First-principles data

Formula	Functional	Highest zone-centre mode frequency (LO/TO splitting included) [cm-1]
geikielite (TiMgO3)	PBE+D3	794